Computed values

[DFT-r2SCAN] amorphous Fe0.69Ta0.1Si0.16P0.05 alloy (remark: a learned potential made the glass; this method failed its lab check): lattice thermal conductivity at room temperature = 0.72 W m-1 K-1